DFT results

monoclinic AsS₃Sc (P2₁/m); HSE06 hybrid DFT; calculated E_g 0.98 eV
Nb₀.₇₈Ga₀.₁₅Ti₀.₀₇O₂.₃₂ glass; r2SCAN+rVV10 (remark: a learned potential made the glass; the cells have voids); harmonic c_V at 500 K 0.588 J g⁻¹ K⁻¹; harmonic c_V at 600 K 0.610 J g⁻¹ K⁻¹
orthorhombic IrRh₃Ru₂Zr₂ (Fmmm); r2SCAN meta-GGA; crystal density 12.03 g/cm³; mean NN distance 2.776 Å; lattice constant a 7.841 Å; b-axis length 7.861 Å; unit-cell parameter c 7.936 Å; average bond length from Ir to its 12 closest atoms 2.786 Å
monoclinic Gd₂O₇Si₂ (C2/m), at a temperature of 300 K; r2SCAN meta-GGA; median phonon MFP for thermal transport 36 nm; median v_g (heat carriers) 3.1 km/s; κ-weighted median phonon relaxation time 9.4 ps